| Compound | Symmetry | Case | Functional | Minimum optical phonon frequency ω_min at the Γ point (imaginary modes negative) [cm⁻¹] |
|---|---|---|---|---|
| Zn6Te5S | Cm, #8 | (001) biaxial strain, ε = +1% | HSE06+D3(BJ) | 41.22 |
| HfSSe | P3m1, #156 | (0001) biaxial strain, ε = -1% | PET-OMAD-S+D3(BJ) (machine-learned potential) | 21.72 |